Calculated properties

DFT-r2SCAN predicts that rhombohedral Zr3Fe8In in R3m has an orbital-resolved DOS at EF for Zr 4d (eV⁻¹ per Zr atom) of 0.57, an orbital-resolved DOS at EF for Fe 3d (eV⁻¹ per Fe atom) of 0.54, an orbital-resolved DOS at EF for In 5s (eV⁻¹ per In atom) of 0.038 and an orbital-resolved DOS at EF for In 5p (eV⁻¹ per In atom) of 0.43. r2SCAN+rVV10 gives CuNiTe2 in P-4m2 an orbital-resolved DOS at EF for Cu 3d (eV⁻¹ per Cu atom) of 0.25, an orbital-resolved DOS at EF for Ni 3d (eV⁻¹ per Ni atom) of 1.07, an orbital-resolved DOS at EF for Te 5s (eV⁻¹ per Te atom) of 0.016 and an orbital-resolved DOS at EF for Te 5p (eV⁻¹ per Te atom) of 0.68. DFT-r2SCAN gives orthorhombic La7Co2Zn2 in Cmmm an orbital-resolved DOS at EF for La 5d (eV⁻¹ per La atom) of 1.13, an orbital-resolved DOS at EF for La 4f (eV⁻¹ per La atom) of 0.12, an orbital-resolved DOS at EF for Co 3d (eV⁻¹ per Co atom) of 0.48 and an orbital-resolved DOS at EF for Zn 3d (eV⁻¹ per Zn atom) of 0.013. DFT-r2SCAN predicts that monoclinic SrCu2In2 in C2/m has an orbital-resolved DOS at EF for Sr 4d (eV⁻¹ per Sr atom) of 0.52, an orbital-resolved DOS at EF for Cu 3d (eV⁻¹ per Cu atom) of 0.11, an orbital-resolved DOS at EF for In 5s (eV⁻¹ per In atom) of 0.081 and an orbital-resolved DOS at EF for In 5p (eV⁻¹ per In atom) of 0.73.